r2SCAN gives Fr$_2$HgO$_2$ in #136 a formation energy from the elements of -1.01 eV per atom.
PBEsol predicts that TiGaRuIr in F-43m (1 + 1 superlattice) has a K$_0$ of 251 GPa.